First-principles data

Calculations on SrLaRh2In4 in No. 38 with r²SCAN yield an elastic constant (C11) of 96.6 GPa, an elastic constant (C12) of 76.1 GPa, an elastic constant (C13) of 49.2 GPa, an elastic constant (C22) of 113 GPa, an elastic constant (C23) of 45.2 GPa and an elastic constant (C33) of 91.6 GPa.
Calculations on Ag3Sc3HfS8 in No. 12 with r²SCAN yield an elastic constant (C11) of 135 GPa, an elastic constant (C12) of 37.2 GPa, an elastic constant (C13) of 52.1 GPa, an elastic constant (C22) of 111 GPa, an elastic constant (C23) of 26.7 GPa and an elastic constant (C33) of 86.8 GPa.
Calculations on NbPSe in No. 71 with r²SCAN yield an elastic constant (C44) of 81.7 GPa, an elastic constant (C55) of 97.9 GPa and an elastic constant (C66) of 78.1 GPa.
Calculations on Sr2AgAu in No. 38 with r²SCAN yield an elastic constant (C11) of 58.8 GPa, an elastic constant (C12) of 29.4 GPa, an elastic constant (C13) of 28.1 GPa, an elastic constant (C22) of 51.0 GPa, an elastic constant (C23) of 23.8 GPa and an elastic constant (C33) of 55.7 GPa.